DFT results

compound	space group	functional	result
cubic cesium hexaiodozirconate	-	r2SCAN+rVV10	unit cell volume 1562 Å³; number of formula units Z 4
lead monoselenide (PbSe)	R-3m	DFT (PBEsol)	unit cell volume (hexagonal axes) 170.7 Å³; number of atoms in the cell 6
BrClH2Li4O2	Pm	DFT (PBEsol)	unit cell volume 117.9 Å³; number of atoms in the cell 10
O4PrSb	P21/c	r2SCAN+rVV10	unit cell volume 322.1 Å³; number of formula units Z 4
MgPtAl	P63/mmc	PET-OMat-S (machine-learned potential)	unit cell volume 98.11 Å³; number of atoms in the cell 6
Cu7N16Se12Zr16	R3m	r2SCAN meta-GGA	unit cell volume (hexagonal axes) 2378 Å³; number of atoms in the cell 153
Np2TaRh9	P-3m1	MACE-MPA-0 (machine-learned potential)	unit cell volume 189.9 Å³; number of formula units Z 1; volume per atom 15.83 Å³
CrNi12V3	P4/mmm	r2SCAN meta-GGA	unit cell volume 175.8 Å³; number of formula units Z 1; volume per atom 10.99 Å³
manganese(III) orthophosphate (MnPO4)	C2/c	r2SCAN+U+rVV10	unit cell volume 259.7 Å³; number of formula units Z 4; volume per atom 10.82 Å³
C2N2TaW3	P3m1	DFT (PBEsol)	unit cell volume 82.66 Å³; number of formula units Z 1
Co4Ti3V	P4/mmm	MACE-MPA-0 (machine-learned potential)	unit cell volume 103.7 Å³; number of formula units Z 1; volume per atom 12.96 Å³
2H-SiC	P63mc	DFT (PBE)	unit cell volume 41.93 Å³; number of formula units Z 2
GeO8Sn3	Immm	DFT (PBEsol)	unit cell volume 276.3 Å³; number of formula units Z 2
PbS2Sn	P4/mmm	DFT (PBEsol)	unit cell volume 98.95 Å³; number of atoms in the cell 4
SeSr4Te3	Pm-3m	PET-OMAD-S (machine-learned potential)	unit cell volume 275.9 Å³; number of formula units Z 1
RhAl3	Pm-3m	SCAN	unit cell volume (Z = 1) 56.61 Å³; volume per atom 14.15 Å³